HSE run on Ca3Cl8Sn (space group R-3m, #166) finished: theoretical Eg (direct) = 4.69 eV, theoretical electronic band gap Eg with SOC included = 4.31 eV, theoretical minimum vertical band gap in the presence of SOC = 4.64 eV
HSE run on CsNbO8P2 (space group P2_1/c, #14) finished: theoretical Eg (direct) = 5.19 eV, theoretical electronic band gap Eg with SOC included = 5.19 eV
HSE06+D3 run on LiAgGa2Po4 (space group I-4) finished: theoretical Eg (direct) = 0.85 eV, ρ = 7.23 g cm⁻³, energy above the lowest-energy combination of other phases = 48 meV atom⁻¹
HSE run on Cl2Li (space group P-1, #2) finished: theoretical Eg (direct) = 4.38 eV, theoretical electronic band gap Eg with SOC included = 4.15 eV
HSE run on Ba2GeAsN (space group P21/m) finished: theoretical Eg (direct) = 0.68 eV, theoretical electronic band gap Eg with SOC included = 0.48 eV
HSE run on C2H2AgClN2S2 (space group P2_12_12_1, #19) finished: theoretical Eg (direct) = 3.78 eV, theoretical electronic band gap Eg with SOC included = 3.49 eV
r²SCAN run on Mg2O4Si (space group P1, #1) finished: theoretical Eg (direct) = 3.47 eV [lab value: Mg2O4Si (forsterite, Pnma): band gap = 8.7 eV (300 K, normal-incidence specular reflectance)]
HSE run on O4VW (space group I4_1md, #109) finished: theoretical Eg (direct) = 0.92 eV
r²SCAN run on AgHfRbS3 (space group P2_1/m, #11) finished: theoretical Eg (direct) = 1.32 eV, theoretical electronic band gap Eg with SOC included = 1.26 eV
HSE run on Ac2MnNpO8 (space group P-1, #2) finished: theoretical Eg (direct) = 2.43 eV, theoretical electronic band gap Eg with SOC included = 2.33 eV
HSE run on Mg5(HAsO4)2(AsO4)2·10H2O (space group P-1) finished: theoretical Eg (direct) = 6.27 eV, theoretical electronic band gap Eg with SOC included = 6.18 eV, ρ = 2.70 g cm⁻³, energy above the lowest-energy combination of other phases = 3 meV atom⁻¹
HSE run on C8H8F6N2O4S2 (space group Cc) finished: theoretical Eg (direct) = 5.80 eV, theoretical electronic band gap Eg with SOC included = 5.80 eV
HSE run on BiScTe3 (space group P2_1/m, #11) finished: theoretical Eg (direct) = 1.59 eV, theoretical electronic band gap Eg with SOC included = 0.72 eV
HSE run on CaFeLaO6Sn (space group Pc, #7) finished: theoretical Eg (direct) = 3.81 eV, theoretical electronic band gap Eg with SOC included = 3.78 eV
HSE run on Yb(H2SO4)2(HSO4)2 (space group P-1) finished: theoretical Eg (direct) = 3.02 eV
HSE run on CaAgSF (space group P4/nmm) finished: theoretical Eg (direct) = 2.32 eV, theoretical electronic band gap Eg with SOC included = 2.31 eV